{"formula": "BiP5", "sg": "P21/m", "xc": "r2SCAN + spin-orbit coupling", "remark": "The undoped crystal's own electrons and holes change the coefficient by 10 μV/K or more up to 10²⁰ per cm³ at 300 K, up to 10²⁰ at 600 K and up to 10²⁰ at 900 K, and the second set's often at heavier doping and lower temperature too. Those values, of which some even have their sign reversed, hang on the overlap, and on giving electrons and holes the same relaxation time. r2SCAN can close a real gap. HSE06 gives these bands no gap", "thermopower S (undoped, T = 300 K) [uV/K]": -11, "thermopower S (undoped, T = 600 K) [uV/K]": -8, "thermopower S (undoped, T = 900 K) [uV/K]": -3}